PrLuSe₃ (No. 63) by r²SCAN => energy of formation -2.16 eV per atom